Calculated properties

Compound	Space group	Case	Functional	Remark	Result
Al8 Hf2 Ir1	P4/mmm	-	DFT-r2SCAN	-	shortest Ir–Al bond length 2.49 Å; nearest-neighbour Al–Al distance 2.75 Å; shortest Hf–Al bond length 2.88 Å
Ag1 Er1 S2	I41md	CB electrons	r2SCAN+SOC	-	Seebeck coefficient at 900 K and a carrier concentration of 1e+18 cm⁻³ -506 uV/K; Seebeck coefficient at 900 K and a carrier concentration of 1e+19 cm⁻³ -315 uV/K; Seebeck coefficient at 900 K and a carrier concentration of 1e+20 cm⁻³ -167 uV/K; Seebeck coefficient at 900 K and a carrier concentration of 1e+21 cm⁻³ -129 uV/K
Br8 Ga2 Np1 Pb1	P2/m	-	r2SCAN+rVV10	-	separation of the two highest valence bands in the VBM spin channel 0.07 eV
Ba1 Bi1 Si1	Cmcm	-	DFT-r2SCAN	-	formation energy per atom -0.47 eV per atom
Rh4Zn3Al	P4/mmm	-	DFT-r2SCAN	-	width of the photon-energy range with hyperbolic dispersion 0.00 eV; average interband ε₂ between 800 and 2500 nm 16
Ca1 O9 P3 Tl1	P-6c2	-	DFT-r2SCAN	-	bulk modulus B 51 GPa
GaAs/AlP0.6875Sb0.3125 on GaAs(001)	-	-	HSE06+SOC	-	Ec(AlP0.6875Sb0.3125) - Ec(GaAs) -0.049 eV; Ev(GaAs) - Ev(AlP0.6875Sb0.3125) 0.170 eV; calculated energy gap of GaAs 1.304 eV; calculated energy gap of AlP0.6875Sb0.3125 1.424 eV
Hf1 Si1 Zr1	P63/mmc	-	DFT-PBEsol	without LO-TO splitting	top zone-centre optical mode 325 cm-1
Fe2 Ga2 Pt1 Rh1 Ti2	P-4m2	-	DFT-r2SCAN	-	titanium electric field gradient (Vzz) 0.41 ×10²¹ V/m²; η of the EFG at Ti 0.25; abs(CQ) for Ti 2.42 MHz; highest pure quadrupole resonance frequency of titanium 0.516 MHz; rhodium electric field gradient (Vzz) -1.28 ×10²¹ V/m²; η of the EFG at Rh 0.06
monoclinic Bi2Te2O5(TeO3)2	-	H_i center, at the defect's most favorable μ limit	r2SCAN with HSE06 band edges	further charges may be stable	formation energy at the VBM for charge state +1 -1.49 eV; formation energy at the VBM for charge state -1 4.46 eV
Ra2Cu2Cm2Ti2O11	P4/mmm	-	r2SCAN+U	-	calculated minimum direct band gap 0.74 eV; calculated band gap with SOC 0.15 eV
B3 Ru2	P63/mmc	Pd_Ru center, substitution level 1/16	DFT-PBEsol	-	ΔE_sub 1.93 eV
SrSnV2O8	C2/c	interstitial H	r2SCAN with HSE06 band edges	-	FWHM at 300 K of the luminescence from hole capture by a centre of charge 0 0.72 eV
LaAmI4	C2/c	-	r2SCAN+rVV10	-	separation of the two highest valence bands in the VBM spin channel 0.00 eV
Cu2 Ge4 Ta1 Zr1	P4mm	-	DFT-r2SCAN	-	shear elastic modulus 88.2 GPa; elastic modulus 220 GPa; ν 0.24; theoretical density 9.10 g/cm³; bulk modulus 143 GPa; universal anisotropy index A^U 0.30
F7 Ru1 Tm1	P21/m	-	r2SCAN shifted to the HSE06 gap	4f levels left out	calculated absorption edge offset above Eg 1.51 eV; photon energy hν at the 10 per micron onset of direct absorption 4.12 eV; direct contribution to the absorption coefficient at 589 nm 0.00 per μm; ideal PCE at 0.5 μm absorber thickness (direct transitions only) 0.8 %